## W3NaSe9 (space group #1)
r2SCAN+rVV10 results
cell volume V (13 atoms): 310.8 Å³

## Si4Ge3C (space group #8)
GGA-PBEsol results
cell volume V (Z = 2): 287.8 Å³
volume per atom: 17.99 Å³

## AlTaO4 (aluminum orthotantalate) (space group #65)
r²SCAN results
cell volume V: 123.8 Å³
number of atoms in the cell: 12

## FeScGe (space group #189)
r²SCAN results
cell volume V (9 atoms): 147.2 Å³

## MoTa2O8 (space group #35)
GGA-PBEsol results
cell volume V (Z = 2): 303.0 Å³

## sulvanite-type copper niobium selenide
r²SCAN results
cell volume V (8 atoms): 181.6 Å³
volume per atom: 22.70 Å³

## Pt2Nb3Ta3 (space group #25)
DFT-LDA results
cell volume V (8 atoms): 134.0 Å³

## ZnAg4 (space group #71)
BEEF-vdW results
cell volume V (Z = 2): 179.3 Å³

## Ag2CuO (space group #12)
r²SCAN results
cell volume V (16 atoms): 219.4 Å³
volume per atom: 13.72 Å³

## In25Se24 (space group #162)
r2SCAN+rVV10 results
cell volume V (Z = 1): 1528 Å³

## YCaSe2 (space group #123)
r²SCAN results
cell volume V: 98.64 Å³
number of formula units Z: 1
volume per atom: 24.66 Å³

## ZrHfSi2 (space group #11)
PET-OMat-S (machine-learned potential) results
cell volume V: 139.5 Å³
number of formula units Z: 2
volume per atom: 17.44 Å³

## MgBeO2 (space group P63mc)
r²SCAN results
cell volume V (8 atoms): 74.80 Å³

## PtGe2 (platinum digermanide) (space group #14)
GGA-PBEsol results
cell volume V (12 atoms): 217.7 Å³
volume per atom: 18.14 Å³

## Sr2CuMnO3Se (space group P4/nmm)
MACE-MPA-0 (machine-learned potential) results
cell volume V: 258.7 Å³
number of formula units Z: 2

## Ba2SiS4 (space group P21/m)
r2SCAN+rVV10 results
cell volume V (Z = 2): 372.4 Å³

## perovskite potassium trifluoromagnesate (space group #221)
SevenNet-l3i5 (machine-learned potential) results
cell volume V: 66.54 Å³
number of atoms in the cell: 5

## γ-tungstia
revPBE+D3 results
remark: D3 may have made this false
cell volume V: 439.4 Å³
number of formula units Z: 8

## ScCa2C3 (space group #71)
r²SCAN results
cell volume V: 201.8 Å³
number of formula units Z: 2

## AlIn2N3 (space group #186)
r2SCAN+D3(BJ)-ATM results
cell volume V: 164.7 Å³
number of atoms in the cell: 12

## CrBaKO3I (space group #129)
r2SCAN+rVV10 results
cell volume V (14 atoms): 268.9 Å³
volume per atom: 19.21 Å³

## Pt4FeMn2Zr (space group #123)
r²SCAN results
cell volume V: 122.3 Å³
number of atoms in the cell: 8

## Bi2SnSe4 (space group #119)
r²SCAN results
cell volume V: 410.4 Å³
number of atoms in the cell: 14
volume per atom: 29.32 Å³

## MgCuPS4 (space group #82)
r²SCAN results
cell volume V: 297.5 Å³
number of formula units Z: 2